Simulation summary

- Y3Rh2IrZn3 [P-62m, No. 189]: r2SCAN rigidity modulus 38.0 GPa, E-modulus 102 GPa, Poisson's ratio (μ) 0.35, density ρ 8.44 g/cm3, bulk modulus (K) 111 GPa, universal elastic anisotropy index 0.27